First-principles data

Zr3IrAu2Zn3 in P-62m
functional: r²SCAN
interband contribution to ε2 at 0.5 eV: 86
interband contribution to ε2 at 0.75 eV: 44
interband contribution to ε2 at 1 eV: 27
interband contribution to ε2 at 1.25 eV: 16
interband contribution to ε2 at 1.5 eV: 15
interband contribution to ε2 at 2 eV: 21

Ru2Sr2CP2 in #12
functional: r²SCAN
interband contribution to ε2 at 3 eV: 9.3
interband contribution to ε2 at 5 eV: 6.7

Cu2Se3 in #43
functional: r²SCAN
interband contribution to ε2 at 0.5 eV: 38
interband contribution to ε2 at 0.75 eV: 14
interband contribution to ε2 at 1 eV: 15
interband contribution to ε2 at 1.25 eV: 9.3
interband contribution to ε2 at 1.5 eV: 9.2
interband contribution to ε2 at 2 eV: 14

SnHfPt2 in #63
functional: r²SCAN
interband contribution to ε2 at 3 eV: 15
interband contribution to ε2 at 5 eV: 11

ordered Hf0.5Ti0.5B2 in #71
functional: r²SCAN
interband contribution to ε2 at 3 eV: 13
interband contribution to ε2 at 5 eV: 9.7

Sc2IrAu in P4/mmm
functional: r²SCAN
interband contribution to ε2 at 0.5 eV: 38
interband contribution to ε2 at 0.75 eV: 29
interband contribution to ε2 at 1 eV: 17
interband contribution to ε2 at 1.25 eV: 15
interband contribution to ε2 at 1.5 eV: 16
interband contribution to ε2 at 2 eV: 8.5

Pd7Co in #139
functional: r²SCAN
interband contribution to ε2 at 0.5 eV: 86
interband contribution to ε2 at 0.75 eV: 61
interband contribution to ε2 at 1 eV: 57
interband contribution to ε2 at 1.25 eV: 42
interband contribution to ε2 at 1.5 eV: 32
interband contribution to ε2 at 2 eV: 20

Sn2Pd7Y in #139
functional: r²SCAN
interband contribution to ε2 at 3 eV: 13
interband contribution to ε2 at 5 eV: 6.2